Computed values

Compound  Symmetry  Case  Functional  Surface ionization potential [eV]
Cu2MgO8P2(100)  P1, no. 1  terminated by a half layer of Cu over O, O and Mg, from the bulk band edges  r2SCAN  6.8